{"formula": "As4 Ba3 P2 Sr3", "sg": "P6̄2m, No. 189", "xc": "r2SCAN+rVV10 and r2SCAN", "maximum longitudinal piezoelectric coefficient e_33* [C/m²]": 0.06, "largest longitudinal piezoelectric charge coefficient [pC/N]": 1.4, "largest shear piezoelectric modulus d [pC/N]": 2.9, "abs(d_h) [pC/N]": 0.0, "max. longitudinal piezo voltage constant g [mV m/N]": 16.1, "largest squared thickness coupling factor [%]": 0.1}
{"formula": "Co1 In1 Mn2", "sg": "Imm2, No. 44", "xc": "DFT-r2SCAN", "shear modulus [GPa]": 59.9, "Young's modulus E [GPa]": 150, "Poisson's coefficient ν": 0.25, "volumetric mass density [g/cm^3]": 7.78, "incompressibility K [GPa]": 99.0, "universal anisotropic index": 2.7}
{"formula": "Ca1 Sb1 Zr1", "sg": "I4/mmm, No. 139", "xc": "DFT-r2SCAN", "volumetric mass density [g/cm^3]": 5.20, "energy relative to competing phases [meV/atom]": 69, "cohesive energy (E_coh) [eV atom⁻¹]": 4.31, "density of states at the Fermi level [per eV per atom]": 0.77}
{"formula": "Cu1 Mg1 Rb1 Se2", "sg": "Cmme, No. 67", "xc": "r2SCAN+rVV10", "closest Cu–Se contact distance [Å]": 2.26, "closest Mg–Se contact distance [Å]": 2.59, "closest Rb–Se contact distance [Å]": 3.50}